Simulation summary

When SrFe2P4O14 (#2) is calculated with r²SCAN+U, the phonon contribution to the entropy (T = 50 K) is 25 J/(mol K), the phonon contribution to the entropy (T = 100 K) is 86 J/(mol K), the phonon contribution to the entropy (T = 200 K) is 223 J/(mol K), the phonon contribution to the entropy (T = 298 K) is 344 J/(mol K), the phonon contribution to the entropy (T = 600 K) is 622 J/(mol K) and the phonon contribution to the entropy (T = 1000 K) is 865 J/(mol K).
We ran DFT (r2SCAN) on Al5ZnHf2 (#55) and found that its energy above hull (E_hull) is 9 meV atom⁻¹, its cohesive energy Ec is 4.44 eV atom⁻¹, its electronic density of states at the Fermi level N(EF) is 0.28 per eV per atom, its Sommerfeld constant without mass enhancement is 5.28 mJ/(mol K²), its mass density is 7.00 g/cm^3 and its E_form (SOC) is -0.422 eV atom⁻¹.
We ran PBEsol+DMFT at 600 K with a fixed double counting on ZnNiDy (#189) (remark: 4f levels left out) and found that its magnetic-ion contribution to the states at the poorer edge of the DMFT gap (0 if there is no gap or a wide band sets it) is 0.00 % and its electronic heat capacity coefficient by DMFT is 5.64 mJ/(mol K²).
We ran DFT (r2SCAN) on Rh2Mg11 (#217) and found that its energy above hull (E_hull) is 6 meV atom⁻¹, its cohesive energy Ec is 2.52 eV atom⁻¹, its electronic density of states at the Fermi level N(EF) is 0.45 per eV per atom, its Sommerfeld constant without mass enhancement is 13.7 mJ/(mol K²) and its mass density is 3.13 g/cm^3.
When VFeSb (P63/mmc) (+3% uniaxial strain along [1-100]) is calculated with PBEsol+DMFT, the linear specific heat coefficient γ is 17.583 mJ/(mol K²).
When Sb-alloyed AuSn (Sb site fraction 1/10 on the Sn sublattice) is calculated with DFT (r2SCAN), the volume change on formation from the elements is 1.56 %, the formation energy is -0.1736 eV/atom and the reaction energy for formation from competing phases is 0.0044 eV/atom.
When Ni2Rh4Ti2B (#139) is calculated with PBEsol+DMFT, the linear specific heat coefficient γ is 22.590 mJ/(mol K²).
When FeY3B7 (#63) is calculated with DFT (r2SCAN), the energy above hull (E_hull) is 0.0 meV atom⁻¹, the cohesive energy Ec is 6.09 eV atom⁻¹, the electronic density of states at the Fermi level N(EF) is 0.18 per eV per atom, the Sommerfeld constant without mass enhancement is 4.6 mJ/(mol K²) and the mass density is 5.30 g/cm^3.
We ran r²SCAN+rVV10 on Ba2AuI (R3m) and found that its energy above hull (E_hull) is 12 meV atom⁻¹, its cohesive energy Ec is 3.63 eV atom⁻¹, its electronic density of states at the Fermi level N(EF) is 0.17 per eV per atom, its Sommerfeld constant without mass enhancement is 1.60 mJ/(mol K²), its mass density is 6.05 g/cm^3 and its E_form (SOC) is -1.194 eV atom⁻¹.
When scheelite-type praseodymium orthoarsenate (PrAsO4) is calculated with DFT (r2SCAN), the phonon contribution to the entropy (T = 50 K) is 7.2 J/(mol K), the phonon contribution to the entropy (T = 100 K) is 28.8 J/(mol K), the phonon contribution to the entropy (T = 200 K) is 76.2 J/(mol K), the phonon contribution to the entropy (T = 298 K) is 115.8 J/(mol K), the phonon contribution to the entropy (T = 600 K) is 203.4 J/(mol K) and the phonon contribution to the entropy (T = 1000 K) is 275.4 J/(mol K).
We ran PBEsol+DMFT on LaCo2Si (R-3m) and found that its linear specific heat coefficient γ is 10.416 mJ/(mol K²).
We ran PBEsol+DMFT on TaNiCuAl (F-43m) and found that its linear specific heat coefficient γ is 4.456 mJ/(mol K²).